Calculated properties

SrAu4S3 [P4/nmm] was studied in r²SCAN, where its unit cell volume (16 atoms) equals 401.8 Å³. VMn4CoAl2 [R3m] was studied in r²SCAN, where its unit cell volume (hexagonal axes, Z = 3) equals 313.9 Å³ and its volume per atom equals 13.08 Å³. Ce2SeF4 [R-3m] was studied in GGA-PBEsol, where its unit cell volume (hexagonal axes, Z = 3) equals 329.6 Å³. AcPd [Cmcm] was studied in r²SCAN+rVV10, where its unit cell volume (8 atoms) equals 222.2 Å³. Ba2SrMg9 [R-3m] was studied in r²SCAN, where its unit cell volume (hexagonal axes, Z = 3) equals 1118 Å³. Within DFT-LDA, BaLaCuSe4 [I4mm] is found to have a unit cell volume of 331.6 Å³, a number of formula units Z of 2 and a volume per atom of 23.69 Å³. Within GGA-PBEsol, hexagonal La2O3 is found to have a unit cell volume of 79.70 Å³, a number of atoms in the cell of 5 and a volume per atom of 15.94 Å³. Cd2SnSe2Te [C2/m] was studied in PET-OMat-S (machine-learned potential), where its unit cell volume equals 321.6 Å³, its number of formula units Z equals 2 and its volume per atom equals 26.80 Å³. Within r²SCAN, Mn3Sn2Ge [P6/mmm] is found to have a unit cell volume of 108.1 Å³ and a number of atoms in the cell of 6. Within PET-OMat-S (machine-learned potential), Al3GaN4 [Pm-3m] is found to have a unit cell volume of 70.06 Å³, a number of formula units Z of 1 and a volume per atom of 8.758 Å³. Within SCAN, KAg2SbS3 [P-1] is found to have a unit cell volume of 694.7 Å³ and a number of formula units Z of 4. rock salt TiN was studied in AM05, where its unit cell volume (8 atoms) equals 74.19 Å³ and its volume per atom equals 9.274 Å³. Within DFT-LDA, PbSnBr2I2 [R3m] is found to have a unit cell volume (hexagonal axes, Z = 3) of 630.6 Å³. CsSbCl6 [R-3] was studied in GGA-PBE, where its unit cell volume (hexagonal axes, Z = 3) equals 834.5 Å³ and its volume per atom equals 34.77 Å³. RbPbBO3 [P3] was studied in r²SCAN, where its unit cell volume equals 123.7 Å³, its number of formula units Z equals 1 and its volume per atom equals 20.61 Å³. Within DFT-LDA, CaMgCu2As2 [P-3m1] is found to have a unit cell volume of 102.4 Å³ and a number of formula units Z of 1.